First-principles data

According to DFT (PBEsol), Be₄CdSSe₄ (space group Imm2) has a unit cell volume of 364.3 Å³, a number of atoms in the cell of 20 and a volume per atom of 18.22 Å³.
According to DFT-LDA, ordered Sn₀.₂₅Si₀.₇₅C (space group P3m1) has a unit cell volume (8 atoms) of 90.54 Å³ and a volume per atom of 11.32 Å³.
At the DFT (PBEsol) level, Au₂CdPd (space group F222) shows a conventional cell volume (16 atoms) of 267.7 Å³ and a volume per atom of 16.73 Å³.
According to r²SCAN+rVV10, potassium hexachlorotechnetate (K₂TcCl₆) (space group Fm3̄m) has a conventional cell volume of 916.2 Å³, a number of formula units Z of 4 and a volume per atom of 25.45 Å³.
According to DFT (PBEsol), MnPdS₂ (space group Pmm2) (remark: not the ground state) has a unit-cell volume of 145.8 Å³ and a number of formula units Z of 2.
According to HSE06 hybrid DFT, BiZr₂La₂Sb (space group Fmm2) has a unit cell volume of 685.7 Å³ and a number of atoms in the cell of 24.
At the r2SCAN meta-GGA level, Co₈Mn₃Si₅ (space group Pm3̄m) shows a volume of the unit cell (Z = 1) of 173.0 Å³.
According to r2SCAN meta-GGA, hydrogen trititanate (Ti₃O₅(OH)₂) (space group C2/m) has a cell volume of 557.8 Å³ and a number of atoms in the cell of 48.